r2SCAN+rVV10 run on Cs3Pb2Br7 (space group I4/mmm) finished: splitting of the top two valence bands = 0.27 eV
r2SCAN+rVV10 run on AgSbSe2 (space group C2/c) finished: splitting of the top two valence bands = 0.28 eV
r2SCAN+rVV10 run on TlHfPS₅ (space group #2) finished: splitting of the top two valence bands = 0.07 eV
r2SCAN run on Li₂Ca₂Si₂O₇ (space group #178) finished: splitting of the top two valence bands = 0.00 eV
r2SCAN run on LiSr₂ScB₄O₁₀ (space group #14) finished: splitting of the top two valence bands = 0.00 eV
r2SCAN+rVV10 run on KTl₂GaI₄ (space group #10) finished: splitting of the top two valence bands = 1.02 eV
r2SCAN+rVV10 run on C₁₂H₁₀Cl₂N₂S₂ (space group #14) finished: splitting of the top two valence bands = 0.00 eV
r2SCAN run on RbSc₂InS₄ (space group #187) finished: splitting of the top two valence bands = 0.71 eV
r2SCAN run on Na₂Pb₂Ge₂O₇ (space group #147) finished: splitting of the top two valence bands = 0.78 eV
r2SCAN run on Cs₂SrNb₂O₇ (space group #12) finished: splitting of the top two valence bands = 0.00 eV
r2SCAN run on Na₂TeF₆ (space group #162) finished: splitting of the top two valence bands = 2.61 eV
r2SCAN+rVV10 run on Ra₂PI (space group #166) finished: splitting of the top two valence bands = 0.00 eV
r2SCAN run on BaIn₂(P₂O₇)₂ (space group #15) finished: splitting of the top two valence bands = 0.00 eV
r2SCAN+rVV10 run on RbSb₂S₄ (space group #2) finished: splitting of the top two valence bands = 0.46 eV
r2SCAN run on Na2SrV2O7 (space group R32) finished: splitting of the top two valence bands = 0.00 eV
r2SCAN run on FeGeS (space group #14) finished: splitting of the top two valence bands = 0.00 eV
r2SCAN run on Zn₃WN₄ (space group #31) finished: splitting of the top two valence bands = 0.42 eV
r2SCAN+rVV10 run on CsHg₂Br₅ (space group #11) finished: splitting of the top two valence bands = 0.00 eV
r2SCAN+rVV10 run on C₁₆H₁₃N₃S₂ (space group #4) finished: splitting of the top two valence bands = 0.10 eV
r2SCAN+rVV10 run on Cs₃K₃CdCl₈ (space group #166) finished: splitting of the top two valence bands = 0.00 eV
r2SCAN run on Sm2Sn2O7 (space group Fd-3m) finished: splitting of the top two valence bands = 0.00 eV
r2SCAN+rVV10 run on La₂Se₃ (lanthanum(III) selenide) (space group #11) finished: splitting of the top two valence bands = 0.41 eV
r2SCAN run on CdAsP (space group #24) finished: splitting of the top two valence bands = 0.53 eV
r2SCAN run on Y₂OSeF₂ (space group #176) finished: splitting of the top two valence bands = 0.00 eV
r2SCAN+rVV10 run on C₄H₇GaO₈ (space group #72) finished: splitting of the top two valence bands = 0.03 eV
r2SCAN run on Mg₂SeS (space group #115) finished: splitting of the top two valence bands = 0.00 eV
r2SCAN run on Rb2Zn2TeO6 (space group C2/m) finished: splitting of the top two valence bands = 0.21 eV
r2SCAN+rVV10 run on C₉H₉BrO₃ (space group #4) finished: splitting of the top two valence bands = 0.00 eV
r2SCAN+rVV10 run on NaLiGeSe₃ (space group #63) finished: splitting of the top two valence bands = 0.18 eV
r2SCAN+rVV10 run on CsPbCuS₂ (space group #13) finished: splitting of the top two valence bands = 0.50 eV
r2SCAN+rVV10 run on Na3GaAs2 (space group Ibam) finished: splitting of the top two valence bands = 0.00 eV
r2SCAN run on Li2P3 (space group C2/m) finished: splitting of the top two valence bands = 0.83 eV